Simulation summary

r²SCAN with HSE06 band edges gives the hydrogen interstitial (Hᵢ) in rhombohedral AsCuGeS (space group R3m) (Δμ at the growth limit of lowest defect ΔHf) a defect formation enthalpy with the Fermi energy at midgap of 1.54 eV. r2SCAN meta-GGA gives hexagonal Cu₄Hf₃Si₂ (space group P6̄2m) a ρ (I ∥ a) at 300 K of 55 μΩ·cm and a resistivity parallel to c at 300 K of 48 μΩ·cm. r2SCAN meta-GGA predicts that the neutral selenium vacancy (V_Se) in cubic ordered Zn₀.₂₅Cd₀.₇₅Se (space group P4̄3m) (relative to the pure elements, supercell of 32 atoms) has a formation energy E_f of 2.84 eV. r²SCAN+U+rVV10 gives triclinic Br₈Cd₂MnTl (space group P1̄) an effective mass of holes at 20° to the bc-plane normal of 1.4 m0, a hole eff. mass (11° from [011]) of 2.1 m0 and a hole eff. mass (26° from [011̄]) of 4.4 m0. r2SCAN meta-GGA gives triclinic Ba₂O₃Pb (space group P1̄) a crystal density of 6.54 g/cm^3, an energy relative to competing phases of 42 meV atom⁻¹ and an atomization energy per atom of 4.84 eV per atom. r2SCAN meta-GGA predicts that trigonal Au₆InSr₂ (space group P3̄m1) has a resistivity × MFP, worst axis of 28.2 ×10⁻¹⁶ Ω m². r2SCAN meta-GGA predicts that hexagonal As₃Cd₅ClO₁₂ (space group P6₃/m) has a Bader volume averaged over Cd sites of 14.5 Å3, a Bader volume averaged over As sites of 7.8 Å3, a Bader volume averaged over O sites of 13.9 Å3 and a Bader volume averaged over Cl sites of 25.7 Å3. r²SCAN+rVV10 predicts that tetragonal AsIn₄Se₃ (space group I4/mmm) has an electronic DOS at the Fermi energy of 0.33 per eV per atom.